Compound; Space group; Case; Theory; Remark; Result
tetragonal PtSi; I4/mcm, No. 140; interstitial He atom (He_i); r²SCAN; -; "single-atom helium binding energy in the host -0.16 eV; relaxation volume of one He interstitial 0.9 Å3; change in total cell magnetisation on addition of one helium atom 0.00 μB"
trigonal Al2Pt2Ir3Zr2RbAs2; P-3m1, No. 164; interstitial He atom (He_i); r²SCAN; in a cell of 36 atoms; "single-atom helium binding energy in the host -0.47 eV; relaxation volume of one He interstitial 6.0 Å3"